First-principles data

We ran r²SCAN+rVV10 on TmSmO$_{3}$ (Pnma, #62) (remark: 4f moments left out) and found that its total magnetic moment is 0.00 μB/formula unit. We ran r²SCAN+U on pyrolusite (MnO$_{2}$) and found that its total magnetic moment is 0.00 μB/formula unit. When Co$_{6}$RhIr$_{3}$ (P3m1, #156) is calculated with mTASK (remark: another spin order may be lower), the total magnetic moment is 13.86 μB/formula unit. When AlNiCu$_{2}$O$_{4}$ (P2/m, #10) is calculated with r²SCAN+U, the total magnetic moment is 1.00 μB/formula unit. We ran r2SCAN meta-GGA on Y$_{4}$Ba$_{3}$O$_{9}$ (R3, #146) and found that its total magnetic moment is 0.00 μB/formula unit. When HgRuSc$_{2}$ (P4/mmm, #123) is calculated with r2SCAN meta-GGA, the total magnetic moment is 0.00 μB/formula unit. We ran optB88-vdW on WVS2Se2 (No. 187) and found that its total magnetic moment is 0.72 μB/formula unit. When Fe$_{4}$V$_{2}$GeSi (P4/mmm, #123) is calculated with r2SCAN meta-GGA, the total magnetic moment is 0.00 μB/formula unit. When In$_{3}$ZnZr$_{2}$ (I-4m2, #119) is calculated with r²SCAN+rVV10, the total magnetic moment is 0.00 μB/formula unit. We ran r2SCAN meta-GGA on Cu$_{2}$AgSe$_{2}$ (Pmma, #51) and found that its total magnetic moment is 0.00 μB/formula unit. We ran r2SCAN meta-GGA on Re$_{3}$Mo$_{5}$Lu$_{4}$ (R-3m, #166) and found that its total magnetic moment is 0.00 μB/formula unit. We ran r²SCAN+rVV10 on AgLaSb$_{2}$O$_{5}$ (P2$_{1}$, #4) and found that its total magnetic moment is 0.00 μB/formula unit. When CuY$_{2}$Ge$_{4}$O$_{12}$ (P-1, #2) is calculated with r2SCAN meta-GGA, the total magnetic moment is 1.00 μB/formula unit. When KMgBO3 (P213) is calculated with r²SCANh, the total magnetic moment is 0.00 μB/formula unit. When CoCl2 (Imma) is calculated with r²SCAN+rVV10, the total magnetic moment is 3.0 μB/formula unit. We ran r2SCAN meta-GGA on TlAgTe2 (I-4m2) and found that its total magnetic moment is 0.00 μB/formula unit.